Computed values

PBEsol run on US2O9 (space group P-1), V_O[0] center (site 4 of 9), relative to the pure elements, supercell of 24 atoms finished: defect formation energy = 2.35 eV